Simulation summary

Within r2SCAN, Ta3Nb2W (P21/m, no. 11) is found to have a colour CIELAB (L*) of 76, a colour CIELAB (a*) of 1, a colour CIELAB (b*) of 0.00 and a colour CIELAB (C*) of 1.
Within WC, Ta2MoN3 (R32) (+1% uniaxial strain along [0001]) is found to have a calculated band gap of 0.00 eV.
LaYPd2As2 (P-3m1) was studied in r2SCAN, where its resistivity times mean free path along worst axis equals 79.0 ×10⁻¹⁶ Ω m².
Na2ZrS3 (C2/m) was studied in r2SCAN, where its lattice thermal conductivity along a at 300 K by the Boltzmann equation in r2SCAN equals 2.66 W/(m K), its lattice thermal conductivity along b at 300 K by the Boltzmann equation in r2SCAN equals 2.26 W/(m K), its lattice thermal conductivity along c at 300 K by the Boltzmann equation in r2SCAN equals 1.75 W/(m K), its free path beyond which half of the heat is carried at 300 K by the Boltzmann equation in r2SCAN equals 18.6 nm, its mean lattice thermal conductivity with one isotope of each element at 300 K by the Boltzmann equation in r2SCAN equals 2.19 W/(m K) and its share of the heat-carrying phonons' scattering that is by four-phonon collisions at 300 K by the Boltzmann equation in r2SCAN equals 11.0 %.
BeZr2SiTe2 (P-4m2) was studied in r2SCAN, where its volume equals 22.8 Å³ per atom.
Within r2SCAN, Sr2MnPt2 (Immm, no. 71) is found to have a log moment slope with log volume of 0.27 and a hydrostatic bulk modulus of 67.6 GPa.
Within r2SCAN+rVV10 with HSE06 band edges, a cubic lanthanum aluminate (100)/orthorhombic AlGaN2(100) [wurtzite (11-20)] junction is found to have a valence offset (film less substrate) of -1.91 eV and a conduction offset (film less substrate) of -1.43 eV.
Within r2SCAN with HSE06 band edges, a vacancy on the Cu sublattice in Cu2In2Se3S (C2, no. 5) is found to have a transition level above valence band (0/-1) of 0.04 eV and a transition level below conduction band (0/-1) of 0.84 eV.
C6H3Br3 (C2/c, no. 15) was studied in rVV10, where its hole mass (harmonic mean over directions) equals 1.403 m_e.
Al4PAs3 (Amm2) (at 2 GPa) was studied in PBEsol, where its volume equals 21.7 Å³ per atom.
Within r2SCAN, La3AgN3 (P4/mmm, no. 123) is found to have a unscreened plasma energy of free electrons of 3.04 eV, a least unscreened plasma energy over polarisations of 2.17 eV, a lowest plasmon of 1.47 eV, a width of clear window above plasmon of 0.25 eV, a sunlight absorbed by an opaque piece of 68 % and a daylight through a 10 nm film of 66 %.
Within r2SCAN, Hf2S3Se (P-3m1) (remark: doubtful: it includes the strain energy of another functional's geometry) is found to have a formation energy of -1.76 eV per atom.
Within r2SCAN, Cr4Mn3 (I4/mmm, no. 139) is found to have an electrons per atom (filled shells, Cr 3d) of 5.1, a band centre from the Fermi level (filled shells, Cr 3d) of -2.65 eV, an electrons per atom (filled shells, Mn 3d) of 5.5 and a band centre from the Fermi level (filled shells, Mn 3d) of -3.50 eV.
Cd2SnGeAs4 (Fmm2, no. 42) was studied in LDA, where its calculated band gap equals 0.00 eV.
β-MoB2 (at 600 kelvin) was studied in r2SCAN (remark: metallic, and in good metals electrons carry most of the heat; by r2SCAN, their part is 74 W/(m K) at 300 K; the lattice part leaves out scattering by electrons, so may be too high), where its lattice thermal conductivity equals 33 W/(m K), its isotopically pure lattice thermal conductivity equals 39 W/(m K), its lattice thermal conductivity in 100 nm grains equals 17 W/(m K), its lattice thermal diffusivity equals 8.2 mm²/s, its isochoric heat capacity equals 3.98 MJ/(m³ K) and its heat capacity weighted anharmonic linewidth percent of frequency equals 0.84.
Y2O(CN2)2 (C2/c, no. 15) (at 300 kelvin) was studied in r2SCAN, where its lattice thermal conductivity within one 100 nm grain (a) equals 3.2 W/(m K), its lattice thermal conductivity within one 100 nm grain (b) equals 3.2 W/(m K) and its lattice thermal conductivity within one 100 nm grain (c) equals 3.7 W/(m K).
The (1 0 0) facet of Li5GeAs3 (C2/c, no. 15) was studied in the study of adsorption in HSE06 (starting from r2SCAN's structures) (remark: at this coverage), where its adsorption energy of H by HSE06 equals 0.06 eV and its adsorption energy of H less that of S by HSE06 equals 0.40 eV.
Li2MoF6 (P312, no. 149) (biaxially strained by -0.5% in the (0001) plane) was studied in PBEsol, where its magnetic moment equals 0.22 μB per atom.
SrHAt (P4/nmm) was studied in r2SCAN shifted to the HSE06 gap + SOC, where its refractive index at long wavelengths equals 2.17, its electronic permittivity equals 4.71, its refractive index at 589 nm equals 2.29, its birefringence at long wavelengths equals 0.004, its birefringence at 589 nm equals 0.027 and its Abbe number equals 13.
Within HSE06 + SOC, valence-band holes in Ba2MgAsP (Cmc21, no. 36) is found to have a Seebeck coefficient at 600 K (doping 1e+18 per cm³) of 566 μV/K, a Seebeck coefficient at 600 K (doping 1e+19 per cm³) of 370 μV/K, a Seebeck coefficient at 600 K (doping 1e+20 per cm³) of 191 μV/K and a Seebeck coefficient at 600 K (doping 1e+21 per cm³) of 66 μV/K.
CsRbLi2Br4 (Amm2, no. 38) was studied in MS1, where its formation energy equals -1.83 eV per atom.
Ti8NbBi2 (C2/m, no. 12) was studied in r2SCAN, where its calculated band gap with spin-orbit coupling equals 0.00 eV.
AuSbAs (P3m1, no. 156) was studied in HSE06, where its formation energy equals 0.06 eV per atom.
A native Al interstitial in CuAu-ordered In0.5Al0.5As (P-4m2, no. 115) was studied in HSE06 (remark: further charges may be stable), where its transition level above valence band (+3/+2) equals 0.75 eV, its transition level below conduction band (+3/+2) equals 0.78 eV, its transition level above valence band (+1/0) equals 1.53 eV and its transition level below conduction band (+1/0) equals 0.00 eV.
Hf4AgN2S (P-6m2, no. 187) was studied in PBEsol, where its formation energy equals -1.32 eV per atom.
The (11-20) facet of CdIn4P4Se (R3m, no. 160) (8.4 Å slab) was studied in mBEEF, where its surface electron affinity equals 4.10 eV.
3C-SiC(001) contacted by yttrium was studied in r2SCAN with HSE06 band edges (remark: this method failed its lab check), where its electron barrier equals 0.50 eV and its hole barrier equals 1.73 eV.
Within r2SCAN, Fe3Ru3Ag (P3m1, no. 156) (remark: the magnetic order is undecided) is found to have a magnetic moment of 1.21 μB per atom.
GaO (Immm, no. 71) was studied in PBEsol, where its volume equals 13.4 Å³ per atom.
Within r2SCAN, SrPd3Rh4O12 (Im-3, no. 204) is found to have a plasma frequency of 1.55 eV, a rms Fermi velocity of 1.33 ×10⁵ m/s, a resistivity times mean free path of 30.2 ×10⁻¹⁶ Ω m² and a spin polarisation of current of -61 %.
Within r2SCAN+rVV10 with HSE06 band edges, a tungsten ditelluride/molybdenum diselenide van der Waals heterostructure is found to have an electron barrier from the lower sheet into the upper of 0.171 eV.
Zr5Te8 (C2/m, no. 12) was studied in r2SCAN+rVV10, where its bulk modulus equals 52 GPa.